With r²SCAN, we obtain for Pd2W [Immm] (biaxially strained by +3% in the (001) plane, cell otherwise fixed) a nearest-neighbor distance averaged over all atoms of 2.728 Å, a d_min(Pd–first shell) of 2.721 Å and a d_max from Pd to its first coordination shell of 2.835 Å.
With GGA-PBEsol, we obtain for GaGeSc [Cmcm] (same cell size and shape as ScSiGe) a nearest-neighbor distance averaged over all atoms of 2.690 Å and a ⟨d⟩ from the Ga site to its 10 NNs of 2.758 Å.
Calculations on Ta2AgPdAl2 [C2/m] (on the lattice of Ta2CuPdAl2) with r²SCAN yield a nearest-neighbor distance averaged over all atoms of 2.628 Å and a ⟨d⟩ from the Ag site to its 6 NNs of 2.498 Å.
Calculations on AuF6K [R-3] (same cell size and shape as RbAuF6) with r²SCAN yield a nearest-neighbor distance averaged over all atoms of 2.040 Å and a ⟨d⟩ from the K site to its 12 NNs of 2.988 Å.
Calculations on the (11-20) face of CoNi2Si4V2 [P3m1] (t_film = 5.6 Å) with r²SCAN (remark: doubtful) yield a nearest-neighbor distance averaged over all atoms of 2.283 Å, a distance between the top and bottom atomic planes of the slab of 4.541 Å and a shortest interatomic distance d_min of 2.225 Å.
Calculations on the (110) surface of CdZnS2 [I-42d] (4.0 Å film) with HSE yield a nearest-neighbor distance averaged over all atoms of 2.314 Å, a distance between the top and bottom atomic planes of the slab of 2.555 Å and a shortest interatomic distance d_min of 2.258 Å.
With r²SCAN, we obtain for ordered RuGa0.5Al0.5 [Fm-3m] (same cell size and shape as Co2GaAl) a nearest-neighbor distance averaged over all atoms of 2.452 Å and a ⟨d⟩ from the Ru site to its 8 NNs of 2.452 Å.
With r²SCAN, we obtain for Ge5SiW3 [C2] (sheared by +1.8% between the [001] and [010] axes) a nearest-neighbor distance averaged over all atoms of 2.611 Å, a d_min(Ge–first shell) of 2.600 Å and a d_max from Ge to its first coordination shell of 2.794 Å.
With GGA-PBEsol, we obtain for a thin (110)-oriented layer of Ag5Ba3 (approx. thickness 9 Å, Sr instead of the outermost Ba) a nearest-neighbor distance averaged over all atoms of 2.918 Å, a thickness d from the bottommost to the topmost atom of 7.291 Å and a nearest-neighbour distance from a substitution site to the rest of the slab of 3.086 Å.
With HSE, we obtain for the (11-20) face of CaAl2Si2-type As2BaMg2 (t_film = 13.4 Å) a nearest-neighbor distance averaged over all atoms of 2.777 Å, a distance between the top and bottom atomic planes of the slab of 11.26 Å and a shortest interatomic distance d_min of 2.598 Å.
With HSE, we obtain for ordered In0.875Al0.125Sb [Amm2] (-3% strain along [010], no Poisson relaxation) a nearest-neighbor distance averaged over all atoms of 2.749 Å, a d_min(In–first shell) of 2.781 Å and a d_max from In to its first coordination shell of 2.842 Å.
With r²SCAN, we obtain for NaBiTe2 [R3m] (on the lattice of InBiTe2) a nearest-neighbor distance averaged over all atoms of 3.232 Å and a ⟨d⟩ from the Na site to its 6 NNs of 3.433 Å.
Calculations on the (001) face of CuMnPt3 [Cmcm] (t_film = 7.7 Å) with r²SCAN (remark: not the ground state) yield a nearest-neighbor distance averaged over all atoms of 2.631 Å, a distance between the top and bottom atomic planes of the slab of 6.009 Å and a shortest interatomic distance d_min of 2.597 Å.
With r²SCAN, we obtain for Co2Mg4SrY [Amm2] (same cell size and shape as SrYMg4Pt2) a nearest-neighbor distance averaged over all atoms of 2.806 Å and a ⟨d⟩ from the Co site to its 9 NNs of 2.873 Å.
Calculations on C2Ge3 [I-4m2] (same cell size and shape as Si3C2) with GGA-PBEsol yield a nearest-neighbor distance averaged over all atoms of 1.896 Å and a mean distance between the Ge site and its first-shell neighbors of 2.128 Å.
Calculations on SSeV [Cm] (same cell size and shape as MoSSe) with r2SCAN+D3(BJ) yield a nearest-neighbor distance averaged over all atoms of 2.391 Å and a ⟨d⟩ from the V site to its 6 NNs of 2.420 Å.
With r²SCAN, we obtain for Hf3O10Si2 [R-3m] (same cell size and shape as Hf3V2O10) a nearest-neighbor distance averaged over all atoms of 2.008 Å and a ⟨d⟩ from the Si site to its 8 NNs of 2.030 Å.
Calculations on Cu4Zn2SiGeSe6Te2 [Pm] (+5.4% shear strain between [010] and [100]) with HSE yield a nearest-neighbor distance averaged over all atoms of 2.409 Å, a d_min(Te–first shell) of 2.514 Å and a d_max from Te to its first coordination shell of 2.655 Å.
With r²SCAN, we obtain for AcAuO6Te [P312] (same cell size and shape as AcCuTeO6) a nearest-neighbor distance averaged over all atoms of 1.986 Å and a ⟨d⟩ from the Au site to its 6 NNs of 2.126 Å.
Calculations on AgAl3As2Te2 [P-4m2] (biaxially strained by +1.6% in the (100) plane, cell otherwise fixed) with r²SCAN yield a nearest-neighbor distance averaged over all atoms of 2.579 Å, a d_min(Ag–first shell) of 2.813 Å and a d_max from Ag to its first coordination shell of 2.819 Å.
With r²SCAN, we obtain for Ba3S7Ti2 [I4/mmm] (same cell size and shape as Ba3Hf2S7) a nearest-neighbor distance averaged over all atoms of 2.680 Å and a ⟨d⟩ from the Ti site to its 6 NNs of 2.479 Å.
Calculations on a (10-10) film of CdO (about 13 Å thick, with Te for the outermost O) with GGA-PBEsol yield a nearest-neighbor distance averaged over all atoms of 2.233 Å, a thickness d from the bottommost to the topmost atom of 12.71 Å and a nearest-neighbour distance from a substitution site to the rest of the slab of 2.759 Å.
With GGA-PBEsol, we obtain for Co4PdPt3 [Cm] (sheared by +1.5% between the [100] and [010] axes) a nearest-neighbor distance averaged over all atoms of 2.466 Å, a d_min(Pt–first shell) of 2.574 Å and a d_max from Pt to its first coordination shell of 2.885 Å.
Calculations on the (110) face of PdSrTe [I41md] (t_film = 4.7 Å) with HSE yield a nearest-neighbor distance averaged over all atoms of 2.771 Å, a distance between the top and bottom atomic planes of the slab of 3.731 Å and a shortest interatomic distance d_min of 2.586 Å.